{"compound": "LuTeF", "space_group": "R-3m", "method": "r2SCAN", "lowest ω_opt(Γ) (< 0 if imaginary) [cm^-1]": 23.91}
{"compound": "ordered Hg₀.₅Cd₀.₅Po", "space_group": "R3m", "method": "r²SCAN+rVV10", "Vzz at the Cd nucleus [×10²¹ V/m²]": 0.33, "EFG asymmetry parameter η at the Cd site": 0.00}
{"compound": "Ba₂CuPt₃Zn₄", "space_group": "P4̄m2", "method": "r2SCAN", "width of the hyperbolic frequency range [eV]": 0.00, "absorptive part ε2 of the interband dielectric function averaged from 800 to 2500 nm": 35}
{"compound": "ordered Cd₀.₂₅Mg₀.₅Zn₀.₂₅S", "space_group": "P3m1", "method": "r2SCAN", "remark": "without LO-TO splitting", "highest optical phonon frequency at Γ [cm^-1]": 389}
{"compound": "Mg₂PtZr", "space_group": "Cmcm", "method": "r2SCAN", "worst-axis ρ0λ [×10⁻¹⁶ Ω m²]": 19.9}
{"compound": "MgCrF4", "space_group": "C2/c", "system": "at 300 K", "method": "r²SCAN+U", "lattice contribution to the thermal conductivity parallel to a [W/mK]": 5.6, "κ_lat (b axis) [W/mK]": 2.2, "lattice part of the thermal conductivity along c [W/mK]": 5.7}
{"compound": "Fe₆NiRh", "space_group": "Cmmm", "method": "r2SCAN", "smallest iron–iron separation d_min [Å]": 2.48, "Fe–Ni nearest-neighbor distance [Å]": 2.49, "Fe–Rh nearest-neighbor distance [Å]": 2.51}
{"compound": "BrLaRh", "space_group": "R3̄m", "method": "r²SCAN+rVV10", "optical dielectric constant (real part, 633 nm)": -0.05, "imaginary relative permittivity (2nk) at 633 nm": 26}
{"compound": "Pd₄PtSc", "space_group": "Cmmm", "method": "r2SCAN", "scandium 3d density of states at the Fermi energy per eV per scandium atom": 0.16, "palladium 4d density of states at the Fermi energy per eV per palladium atom": 0.91, "platinum 5d density of states at the Fermi energy per eV per platinum atom": 1.04}
{"compound": "Ag2HgSiSe2S2", "space_group": "C2", "system": "(100) surface, ending in half a plane of Ag over Se, from the bulk band edges", "method": "HSE06", "CBM depth below vacuum [eV]": 4.22}
{"compound": "AlCuIn₄Se₈", "space_group": "P4̄2m", "method": "PBEsol", "calculated electronic band gap [eV]": 0.29}
{"compound": "Hg₅Pb(032)", "space_group": "Pmmn", "method": "PBEsol", "work function φ [eV]": 4.29}
{"compound": "EuO₈RbS₂", "space_group": "C2/c", "method": "r2SCAN", "square root of the per-axis mean-square displacement (MSD) of Rb at 0 K [Å]": 0.055, "square root of the per-axis mean-square displacement (MSD) of Eu at 0 K [Å]": 0.036, "square root of the per-axis mean-square displacement (MSD) of S at 0 K [Å]": 0.044, "square root of the per-axis mean-square displacement (MSD) of O at 0 K [Å]": 0.063}
{"compound": "Mg₃N₈Ta₃Ti", "space_group": "R3̄m", "method": "r2SCAN", "Drude plasma energy ħΩ_p [eV]": 3.15, "√⟨v_F²⟩ [×10⁵ m/s]": 4.91, "ρλ [×10⁻¹⁶ Ω m²]": 24.8, "ωp,min [eV]": 2.60, "ħω_p (max) [eV]": 3.40, "resistivity scaling figure of merit ρλ for the best axis [×10⁻¹⁶ Ω m²]": 22.4}
{"compound": "Be₂C₃W₂", "space_group": "P6₃/mmc", "method": "r2SCAN", "visible light transmission (VLT) at 10 nm film thickness [%]": 35, "LSPR quality factor −ε′/ε″ (λ = 633 nm)": 0.00, "spectral reflectance at 633 nm [%]": 42, "reflectance difference between polarizations at 633 nm [points]": 6}
{"compound": "ClLaO₄W", "space_group": "Pnma", "method": "r2SCAN", "αe": 5.87, "average ħω_LO [meV]": 42}